First-principles data

r2SCAN+U+rVV10 gives TlTi2Br6 (C2/m) a m*_h,b of 2.0 m₀, a hole effective mass at 19° from the a axis of 4.5 m₀ and a hole effective mass at 19 degrees from the direction perpendicular to the ab plane of 23 m₀. r2SCAN+rVV10 predicts that CsRb4I5 (R-3m) has an effective mass of holes in the a–b plane of 2.8 m₀ and a hole mass parallel to the c-axis of 4.7 m₀. r2SCAN+rVV10 predicts that Sn2SBrCl (P2/c) has a m_h* normal to the bc plane of 0.16 m₀, a m*_h,b of 0.47 m₀ and a hole mass parallel to the c-axis of 0.90 m₀. r2SCAN+rVV10 predicts that K3DyBi2Se6 (C2/m) has a m*_h,b of 0.57 m₀ and a hole mass along the a-axis of 0.60 m₀. r2SCAN+rVV10 predicts that LaHIBr (R3m) has an effective mass of holes in the a–b plane of 1.1 m₀ and a hole mass parallel to the c-axis of 5.3 m₀. r2SCAN+U+rVV10 predicts that KCoFe2Br8 (P1) has a hole effective mass at 3° from [1−10] of 3.9 m₀ and a hole effective mass at 4° from [110] of 21 m₀. r2SCAN meta-GGA gives K3BiO4 (P-1) a hole mass along the a-axis of 2.2 m₀ and a hole effective mass at 20 degrees from the direction perpendicular to the ab plane of 31 m₀. r2SCAN+U predicts that Co10Ge3O16 (R-3m) has an effective mass of holes in the a–b plane of 6.2 m₀ and a hole mass parallel to the c-axis of 18 m₀. r2SCAN meta-GGA gives LaCuNb2O7Cl (P4/mmm) an effective mass of holes in the a–b plane of 0.82 m₀. r2SCAN+U predicts that BaCr(AsO4)2 (C2/m) has a m_h at 11° to the (100) plane normal of 4.9 m₀, a m*_h,b of 7.3 m₀ and an effective mass of holes at 11° to the c-axis of 18 m₀. r2SCAN+rVV10 predicts that SrPbTe2 (R-3m) has an effective mass of holes in the a–b plane of 0.42 m₀ and a hole mass parallel to the c-axis of 0.71 m₀. r2SCAN meta-GGA predicts that Cs4Ga5Al (C2) has a hole effective mass at 21° from [101] of 1.2 m₀, a m*_h,b of 4.1 m₀ and a hole effective mass at 2° from [10−1] of 7.1 m₀.